Calculations on Y3Rh2Ge7 [Cmmm] with r2SCAN yield an absorption of a small sphere in water (400 to 700 nm) of 14 μm²/μm³ and an absorption of a small sphere in water (700 to 1350 nm) of 5.2 μm²/μm³. Calculations on tetragonal Mg3Cu2Rh [#123] with MS-B86bl yield a density of states within about 0.2 eV of the Fermi level of 0.328 states/eV per atom. With r2SCAN+rVV10, we obtain for orthorhombic Cd3SeS2 [#43] a volume of 26.1 Å³ per atom. Calculations on a neutral Zn vacancy (V_Zn) in rhombohedral ZnMgSeS [#160] (zinc-rich environment) with r2SCAN yield a change of net moment of 0.0 μB. With r2SCAN + spin-orbit coupling, we obtain for holes in α-magnesium sulfate a Seebeck coefficient at 900 K (doping 1e+18 per cm³) of 824 μV/K, a Seebeck coefficient at 900 K (doping 1e+19 per cm³) of 625 μV/K, a Seebeck coefficient at 900 K (doping 1e+20 per cm³) of 427 μV/K and a Seebeck coefficient at 900 K (doping 1e+21 per cm³) of 232 μV/K. Calculations on monoclinic V3Na8KO3S9 [#4] (temperature: 300) with r2SCAN yield a share of the heat-carrying phonons' scattering that is by four-phonon collisions at 300 K by the Boltzmann equation in r2SCAN of 18.0 % and a free path beyond which half of the heat is carried at 300 K by the Boltzmann equation in r2SCAN of 12.2 nm. With r2SCAN+rVV10, we obtain for monoclinic C10H6AgNO2 [#15] an energy above hull of 230 meV/atom, a cohesive energy of 5.39 eV/atom and a density of 2.33 g/cm³. With HSE06, we obtain for RbAuBr3 [C2/m] a calculated least direct gap of 0.85 eV. Calculations on holes in orthorhombic silicon diselenide [#72] with HSE06 + spin-orbit coupling yield a Seebeck coefficient at 600 K (doping 1e+18 per cm³) of 693 μV/K, a Seebeck coefficient at 600 K (doping 1e+19 per cm³) of 495 μV/K, a Seebeck coefficient at 600 K (doping 1e+20 per cm³) of 299 μV/K and a Seebeck coefficient at 600 K (doping 1e+21 per cm³) of 118 μV/K. Calculations on orthorhombic Ag3Zn3Au2La4 [#42] with PBEsol (remark: without LO-TO splitting) yield a top optical phonon of 177 cm⁻¹. Calculations on CdS(11-20) [P63mc] covered by CoSi2(111) [Fm-3m] with r2SCAN+rVV10 (remark: this method failed a lab check: work of separation) yield a work of separation of 1.10 J/m². With HSE06 + spin-orbit coupling, we obtain for holes in zinc selenide a Seebeck coefficient at 300 K (doping 1e+18 per cm³) of 495 μV/K, a Seebeck coefficient at 300 K (doping 1e+19 per cm³) of 300 μV/K, a Seebeck coefficient at 300 K (doping 1e+20 per cm³) of 128 μV/K and a Seebeck coefficient at 300 K (doping 1e+21 per cm³) of 43 μV/K.